Simulation summary

When AgTaO3 (Pm-3m) is calculated with SevenNet-l3i5 (machine-learned potential), the unit-cell volume (5 atoms) is 63.95 Å³ and the volume per atom is 12.79 Å³.
We ran r2SCAN+rVV10 on TaW2Mo8 (C2/m) and found that its cell volume V (Z = 2) is 346.7 Å³ and its volume per atom is 15.76 Å³.
We ran vdW-DF-cx on K2Pb2O3 (I213) and found that its volume of the unit cell is 593.3 Å³, its number of formula units Z is 4 and its volume per atom is 21.19 Å³.
When Sn2LaPt (Cmcm) is calculated with HSE06, the cell volume (Z = 4) is 390.1 Å³.
When In4P3As (Amm2) is calculated with r2SCAN+rVV10, the volume of the unit cell is 418.0 Å³ and the number of formula units Z is 2.
When Hf3Ru6In2Ga (Immm) is calculated with BEEF-vdW, the unit cell volume (Z = 2) is 396.8 Å³ and the volume per atom is 16.53 Å³.
We ran r2SCAN+rVV10 on CaCr2Cl6 (P-1) and found that its unit cell volume is 217.8 Å³ and its number of formula units Z is 1.
We ran r2SCAN+rVV10 on InBiSe2 (R3m) and found that its cell volume (hexagonal axes) is 350.7 Å³ and its number of formula units Z is 3.
We ran PBE on AlTaO4 (I-4m2) and found that its unit cell volume (12 atoms) is 141.2 Å³ and its volume per atom is 11.77 Å³.
When HgCd2Se3 (Imm2) is calculated with r2SCAN+rVV10, the conventional cell volume is 343.1 Å³, the number of formula units Z is 2 and the volume per atom is 28.59 Å³.
We ran r2SCAN+U on Cu2NiMn3O8 (R-3m) and found that its volume of the unit cell (hexagonal axes, Z = 3) is 427.1 Å³ and its volume per atom is 10.17 Å³.
We ran HSE06 on Ba3MoWO9 (R3c) and found that its unit cell volume (hexagonal axes, Z = 6) is 1251 Å³.
When Hf2NiCu3Ga2 (P3m1) is calculated with MACE-MPA-0 (machine-learned potential), the cell volume V is 119.8 Å³ and the number of atoms in the cell is 8.
When WSiAs (P4/nmm) is calculated with PBE, the unit-cell volume (Z = 2) is 94.19 Å³ and the volume per atom is 15.70 Å³.
We ran PET-OMat-S (machine-learned potential) on CoPdNi2Si2Ge2 (Pm) and found that its volume of the conventional unit cell is 108.4 Å³, its number of atoms in the cell is 8 and its volume per atom is 13.54 Å³.
When Ga2AlIn2As5 (R3m) is calculated with PBEsol, the unit cell volume (hexagonal axes) is 746.0 Å³ and the number of formula units Z is 3.